Computed values

r²SCAN+rVV10 run on Ba2AuO2F in R-3m (remark: doubtful: it relaxed to a cell whose proportions differ from the given one's by over 8%) finished: volume of the conventional unit cell (hexagonal axes) = 386.2 Å³, number of atoms in the cell = 18
r²SCAN+U run on MnCr2O4 in Fd-3m finished: volume of the conventional unit cell = 603.1 Å³, number of atoms in the cell = 56
HSE06+D3(BJ) run on NbMo2S3Se3 in Cm finished: volume of the conventional unit cell (Z = 2) = 324.5 Å³
optB86b-vdW run on C15 GdRh2 finished: volume of the conventional unit cell (Z = 8) = 423.8 Å³